EuRuCdH6 in F-43m by r2SCAN+U => exchange stiffness 0.15 pJ/m